## CsMgAsO<sub>4</sub> (R-3, no. 148)
r²SCAN results
energy above hull: 0.0 meV/atom
cohesive energy: 4.51 eV/atom
density: 4.20 g/cm³